Simulation summary

compound; functional; remark; dissociative chemisorption energy of NH3 with fragments on neighbouring sites at the RPBE level [eV]
Heusler TiCo2Ge (110) surface; RPBE; on (110), next to Co and Ti; -1.39